Formula & Symmetry & Method & Result \\
\hline
KB$_2$NbO$_6$ & #148 & SevenNet-l3i5 (machine-learned potential) & volume of the unit cell (hexagonal axes, 30 atoms) 398.3 Å³ \\
Hg4Se2STe & Amm2 & HSE12s & unit-cell volume 478.7 Å³; number of formula units Z 2 \\
V$_2$NiBr$_6$ & #10 & r²SCAN+rVV10 & volume of the conventional unit cell (18 atoms) 426.8 Å³ \\
Cu$_3$LaO$_4$ & #223 & PBE & unit cell volume 194.4 Å³; number of atoms in the cell 16 \\
ZnCu$_2$Br$_4$ & #111 & GFN1-xTB (tight binding) & unit cell volume (Z = 1) 189.1 Å³ \\
Ac$_2$CaO$_3$Te & #12 & r2SCAN & cell volume 620.8 Å³; number of atoms in the cell 28 \\
rock-salt GeS & Fm-3m & PBEsol & conventional cell volume 156.0 Å³; number of formula units Z 4; volume per atom 19.50 Å³ \\
Ga$_2$Nb$_3$HfC$_2$ & #156 & r2SCAN & volume of the conventional unit cell (Z = 1) 118.6 Å³ \\
BaGd2PtO5 & P4/mbm & PBE & unit cell volume (18 atoms) 264.6 Å³ \\
Al$_5$Cu$_4$Ag & #8 & PBEsol & cell volume 286.1 Å³; number of formula units Z 2 \\
Bi$_8$B$_{27}$O$_{36}$F$_9$ & #1 & r²SCAN+rVV10 & conventional cell volume 1066 Å³; number of formula units Z 1; volume per atom 13.32 Å³ \\
Pt$_3$LaSb & #107 & r²SCAN+D3(BJ) & unit cell volume (10 atoms) 206.5 Å³ \\